Co9Al2Ge [P-3m1] by DFT-PBEsol -> unit cell volume 131.3 Å³, number of formula units Z 1